Calculated properties

Formula & Space group & Method & Compression modulus [GPa] \\
\hline
Cs$_{2}$Ga$_{2}$O$_{7}$B$_{2}$ & P2$_{1}$/c, No. 14 & r²SCAN & 35 \\